Calculated properties

Calculations on monoclinic CaCd4Mg (C2/m) with r2SCAN yield an E_f of -0.2 eV/atom.
Calculations on tetragonal AuSn3 (I-42m) with r2SCAN yield an E_f of 0.0 eV/atom.